Computed values

Q: What does r2SCAN give for ordered HgS0.5Se0.25Te0.25 (#8)?
A: The ΔEf is -0.20 eV/atom.

Q: What does r²SCAN+U give for MgCoO2 (P3m1)?
A: The B0 is 133 GPa.

Q: What does r2SCAN give for a neutral H vacancy in ZnC4O4·2H2O (#15) (8f position, fractional coordinates 0.03, 0.19, 0.94, hydrogen-rich environment)?
A: The energy of formation is 3.16 eV.

Q: What does r2SCAN give for YCu11Al (C2/m)?
A: The nearest-neighbour bond length d(Cu–Al) is 2.40 Å, the Cu–Cu nearest-neighbor distance is 2.40 Å and the nearest-neighbour bond length d(Y–Cu) is 3.00 Å.

Task: estimate the r2SCAN result for Ba2InZrO6 (#225).
Answer: V/N 15.1 Å3/atom

Task: estimate the r2SCAN result for Mn6GaSnC2 (#123).
Answer: total spin mag. moment incl. SO coupling 0.08 μB per formula unit

Task: estimate the SCAN+rVV10 result for Y2TiRh3 (#123) (remark: doubtful: it includes the strain energy of another functional's geometry).
Answer: ΔEf -0.89 eV/atom

Q: What does r2SCAN give for the (110) Zr5Ga surface (#65) (terminated by a half-occupied layer of Zr over Ga)?
A: The E_vac − EF is 3.60 eV.

Task: estimate the r²SCAN with HSE06 band edges result for K vacancy in K2Zn(H2P2O7)2·2H2O (P-1) (in the growth that favours it most) (remark: further charges may be stable).
Answer: energy of formation for net charge 0 with the electron chemical potential at the VBM 1.60 eV and energy of formation for net charge -1 with the electron chemical potential at the VBM 3.67 eV

Task: estimate the r2SCAN result for NbGe (#198) (remark: metallic, and in good metals electrons carry most of the heat).
Answer: electronic contribution to the thermal conductivity at room temperature (Wiedemann–Franz law) 25 W m⁻¹ K⁻¹, B/G ratio 2.04, longitudinal wave velocity 5.88 km/s, shear-wave speed cs 3.20 km/s, Debye-averaged speed of sound 3.57 km/s, TD 414 K and κ_min 1.0 W m⁻¹ K⁻¹

Task: estimate the r²SCAN+rVV10 result for BaHoAgSe2S (#63).
Answer: effective hole mass parallel to a 0.36 m_e, m*h,b 0.94 m_e and mh* along c 1.3 m_e

Task: estimate the r2SCAN result for SrCa2Mg2 (#11).
Answer: elastic shear modulus 9.8 GPa, Young's modulus of elasticity 25.6 GPa, ν 0.30, density 2.00 g/cm3, bulk modulus 21.5 GPa and universal elastic anisotropy (AU) 4.2